DFT results

amorphous Y48Zr23Al16Hf13 oxynitride with 35% N | r2SCAN with HSE06's shift (remark: a learned potential made the glass) | calculated Eg (Tauc): 3.58 eV | index of refraction at 633 nm: 2.242